Computed values

Calculations on Tl5Te2I (I4/mcm) with r2SCAN+rVV10 yield a cell volume of 1098 Å³, a number of atoms in the cell of 32 and a volume per atom of 34.31 Å³.

With SevenNet-0 (machine-learned potential), we obtain for monoclinic Rh7Cr3 (C2/m) (remark: not the ground state) a volume of the conventional unit cell (Z = 2) of 272.8 Å³.

With PET-OMat-S (machine-learned potential), we obtain for rhombohedral Ga2InBSb4 (R3m) a unit-cell volume (hexagonal axes) of 684.6 Å³ and a number of formula units Z of 3.

Calculations on rhombohedral SbGaS3 (R3m) with r2SCAN+rVV10 yield a volume of the unit cell (hexagonal axes, Z = 3) of 322.4 Å³.

With r2SCAN, we obtain for monoclinic Ag2HF7 (C2) a unit cell volume of 270.0 Å³ and a number of atoms in the cell of 20.

Calculations on K2CdIn7 (P-4m2) with r2SCAN yield a unit-cell volume (10 atoms) of 295.2 Å³ and a volume per atom of 29.52 Å³.

Calculations on monoclinic Ag6GeCrS8 (Pm) with PBEsol yield a cell volume of 337.9 Å³ and a number of formula units Z of 1.

Calculations on tetragonal CrYO4 (I41/amd) with HSE06 yield a unit cell volume (24 atoms) of 314.4 Å³.

With rigid-ion Morse (force field), we obtain for tetragonal ZnMgO2 (I41/amd) a unit cell volume of 148.6 Å³, a number of formula units Z of 4 and a volume per atom of 9.288 Å³.

Calculations on Yb (Fm-3m) with vdW-DF2 yield a volume of the unit cell (4 atoms) of 146.6 Å³.

With PBE+U, we obtain for orthorhombic MnTl5O4 (Pmn21) a unit cell volume of 523.0 Å³ and a number of formula units Z of 2.

Calculations on anhydrite-type NaO4Cl with PBEsol yield a volume of the conventional unit cell of 323.6 Å³ and a number of formula units Z of 4.

Calculations on tetragonal Tl5Te3 (I4/mcm) with r2SCAN+rVV10 yield a cell volume V (32 atoms) of 1015 Å³ and a volume per atom of 31.72 Å³.

With PBEsol, we obtain for orthorhombic SrBa3Se3Te (Immm) a unit-cell volume of 572.1 Å³ and a number of formula units Z of 2.

With SevenNet-0+D3(BJ) (machine-learned potential), we obtain for tetragonal TiCaO3 (P4mm) a volume of the unit cell of 58.78 Å³, a number of formula units Z of 1 and a volume per atom of 11.76 Å³.

Calculations on monoclinic AlCr3Si5 (C2) with PBE yield a volume of the conventional unit cell (18 atoms) of 219.6 Å³.